First-principles data

Within r²SCAN+U+rVV10, MnInF3 (P-1) is found to have an elastic constant (C45) of -2.0 GPa, an elastic constant (C46) of -1.1 GPa and an elastic constant (C56) of 2.6 GPa.

Within r2SCAN meta-GGA, ZnCu₄Y₂Si₃ (P4̄m2) is found to have an elastic constant (C11) of 219 GPa, an elastic constant (C12) of 45.1 GPa, an elastic constant (C13) of 93.5 GPa, an elastic constant (C33) of 178 GPa, an elastic constant (C44) of 75.7 GPa and an elastic constant (C66) of 60.3 GPa.